First-principles data

At the MACE-MPA-0 (machine-learned potential) level, CuRhSnSe4 (Imma) shows a volume of the unit cell (28 atoms) of 620.1 Å³.

At the vdW-DF-cx level, β-NiZn (Pm-3m) shows a volume of the unit cell (Z = 1) of 22.81 Å³ and a volume per atom of 11.40 Å³.

According to r2SCAN meta-GGA, thortveitite-type Lu2Si2O7 has a conventional cell volume of 277.6 Å³ and a number of atoms in the cell of 22.

According to r2SCAN meta-GGA, Rh3Ga2S2 (R-3m) has a conventional cell volume (hexagonal axes, Z = 3) of 334.7 Å³.

At the HSE06 hybrid DFT level, Hf2ZrN4 (Cmcm) shows a cell volume (Z = 4) of 333.8 Å³.

According to r2SCAN+rVV10, K2Te3 (Pnma) has a unit-cell volume (Z = 4) of 736.0 Å³.

According to DFT (PBEsol), Ir3Zn (Imm2) has a unit cell volume (8 atoms) of 111.0 Å³.

According to PBE+D3(BJ), Mo3NbSe8 (Pmm2) has a unit cell volume of 239.1 Å³, a number of formula units Z of 1 and a volume per atom of 19.93 Å³.

According to rigid-ion Morse (force field), Mg4Zn3O7 (R3m) has a unit cell volume (hexagonal axes, Z = 3) of 391.5 Å³ and a volume per atom of 9.321 Å³.

According to HSE06 hybrid DFT, Na3Ba3Sb2Bi (P-62m) has a volume of the conventional unit cell (Z = 1) of 322.8 Å³ and a volume per atom of 35.87 Å³.

According to PET-OMat-S (machine-learned potential), PtPd4InGe (P4/mmm) has a conventional cell volume of 116.5 Å³, a number of atoms in the cell of 7 and a volume per atom of 16.64 Å³.

According to PET-OMat-S (machine-learned potential), NaCP (Cc) has a unit-cell volume (Z = 4) of 282.2 Å³.